Simulation summary

Calculations on the (100) facet of ordered Ba$_{0.5}$Sr$_{0.5}$CuSF in P4mm, #99 (SrCuSF-terminated, with BaCuSF beneath, from the bulk band edges) with HSE06 yield a surface EA of 1.36 eV.
With PBEsol, we obtain for Ta$_3$Au$_4$ in I4/mmm, #139 a magnetic moment per atom of 0.00 Bohr magnetons per atom.